AM05 gives Li3Ti3Ir3SnSi2 (Imm2, #44) an energy of mixing ΔE_mix (reference states: LiTiIrSn and LiTiIrSi, both in space group F-43m) of 12.67 meV atom⁻¹.